BaTiF₆ [R3̄m], O_{F} center by hybrid DFT (HSE06) → acceptor ionization energy (0/−) 3.49 eV, charge-state transition level (0/−) under the CBM 3.22 eV